Formula & Symmetry & Method & Result & experiment \\
\hline
orthorhombic CsPu$_{2}$F$_{7}$ & Cmmm & DFT (r2SCAN) & energy above hull 50 meV/atom; cohesive energy 5.22 eV/atom; density 6.14 g/cm³; formation energy with spin-orbit coupling -3.866 eV/atom & - \\
tetragonal Ca$_{3}$Fe$_{2}$Zr$_{2}$SiO$_{12}$ & I4$_{1}$/acd & r2SCAN+U & energy above hull 0.0 meV/atom; density 4.19 g/cm³ & - \\
orthorhombic PbLa$_{3}$VO$_{8}$ & Cmcm & DFT (r2SCAN) & energy above hull 0.0 meV/atom; cohesive energy 6.39 eV/atom; density 6.38 g/cm³; formation energy with spin-orbit coupling -3.140 eV/atom & - \\
monoclinic Rb$_{2}$Y$_{2}$PaSe$_{6}$ & C2/m & r2SCAN+rVV10 & energy above hull 3 meV/atom; cohesive energy 4.97 eV/atom; density 4.82 g/cm³; formation energy with spin-orbit coupling -1.928 eV/atom & - \\
tetragonal Ti$_{2}$Ni$_{2}$GaBi & I$\bar{4}$2d & DFT (r2SCAN) & energy above hull 0.0 meV/atom; cohesive energy 4.43 eV/atom; density 8.15 g/cm³; formation energy with spin-orbit coupling -0.443 eV/atom & - \\
monoclinic Sr$_{2}$FeTaO$_{6}$ & P2$_{1}$/c & r2SCAN+U & energy above hull 0.0 meV/atom; density 6.73 g/cm³; formation energy with spin-orbit coupling -3.021 eV/atom & - \\
monoclinic Sr$_{3}$Ce$_{2}$PuAs$_{6}$ & C2/m & r2SCAN+rVV10 & energy above hull 5 meV/atom; cohesive energy 4.50 eV/atom; density 6.08 g/cm³; formation energy with spin-orbit coupling -1.464 eV/atom & - \\
monoclinic K$_{4}$As$_{2}$O$_{7}$ & C2/c & DFT (r2SCAN) & energy above hull 0.0 meV/atom; cohesive energy 4.06 eV/atom; density 2.91 g/cm³ & - \\
monoclinic PtScF$_{7}$ & P2$_{1}$/c & DFT (r2SCAN) & energy above hull 0.0 meV/atom; cohesive energy 4.48 eV/atom; density 5.54 g/cm³; formation energy with spin-orbit coupling -2.732 eV/atom & - \\
monoclinic C$_{14}$H$_{12}$BrNO$_{4}$ & C2 & r2SCAN+rVV10 & energy above hull 221 meV/atom; cohesive energy 5.09 eV/atom; density 1.72 g/cm³ & - \\
triclinic C$_{13}$H$_{14}$AgF$_{3}$N$_{2}$O$_{5}$S & P$\bar{1}$ & r2SCAN+rVV10 & energy above hull 297 meV/atom; cohesive energy 4.69 eV/atom; density 1.99 g/cm³ & - \\
rhombohedral CsCo$_{2}$PuCl$_{8}$ & R32 & r2SCAN+U+rVV10 & energy above hull 98 meV/atom; density 3.84 g/cm³; formation energy with spin-orbit coupling -1.635 eV/atom & - \\
Na2ZrGe2O7 & P-1 & DFT (r2SCAN) & energy above hull 0.0 meV/atom; cohesive energy 5.34 eV/atom; density 4.06 g/cm³ & - \\
monoclinic Mn$_{5}$TiO$_{12}$ & C2/m & r2SCAN+U+rVV10 & energy above hull 104 meV/atom; density 4.48 g/cm³ & - \\
monoclinic Ca$_{3}$Ga$_{2}$N$_{4}$ & C2/m & DFT (r2SCAN) & energy above hull 15 meV/atom; cohesive energy 4.37 eV/atom; density 4.04 g/cm³ & Ca3Ga2N4 (β, tetragonal): density = 4.195 g/cm³ (X-ray density) \\
CaNi2O4 & P2/c & r2SCAN+U & energy above hull 7 meV/atom; density 4.71 g/cm³ & - \\
Ba5Bi2OSe & P4/mmm & r2SCAN+rVV10 & energy above hull 53 meV/atom; cohesive energy 4.24 eV/atom; density 5.91 g/cm³; formation energy with spin-orbit coupling -1.813 eV/atom & - \\
RbBiBeS3 & P21/m & r2SCAN+rVV10 & energy above hull 70 meV/atom; cohesive energy 3.71 eV/atom; density 4.17 g/cm³; formation energy with spin-orbit coupling -0.909 eV/atom & - \\
tetragonal Na$_{3}$ReF$_{8}$ & I4/mmm & DFT (r2SCAN) & energy above hull 6 meV/atom; cohesive energy 4.20 eV/atom; density 4.75 g/cm³; formation energy with spin-orbit coupling -2.709 eV/atom & - \\
Cs2AuF4 & P4/mmm & DFT (r2SCAN) & energy above hull 39 meV/atom; cohesive energy 3.36 eV/atom; density 5.03 g/cm³; formation energy with spin-orbit coupling -2.175 eV/atom & - \\
Na2RuF6 & P42/mnm & DFT (r2SCAN) & energy above hull 0.0 meV/atom; cohesive energy 4.05 eV/atom; density 3.49 g/cm³ & - \\
tetragonal CuInSiS$_{4}$ & I$\bar{4}$ & DFT (r2SCAN) & energy above hull 0.0 meV/atom; cohesive energy 3.95 eV/atom; density 3.64 g/cm³ & - \\
tetragonal CrGeIrO$_{6}$ & P4$_{2}$nm & r2SCAN+U & energy above hull 18 meV/atom; density 7.65 g/cm³; formation energy with spin-orbit coupling -1.693 eV/atom & - \\
rhombohedral Sc$_{2}$Se$_{3}$ & R$\bar{3}$ & DFT (r2SCAN) & energy above hull 18 meV/atom; cohesive energy 5.08 eV/atom; density 4.40 g/cm³ & Sc2Se3 (Fddd): cohesive energy = 4.91 eV per atom (heats of formation); Sc2Se3 (Sc2S3 type, orthorhombic, Fddd): density = 4.55 g/cm³ (298 K) \\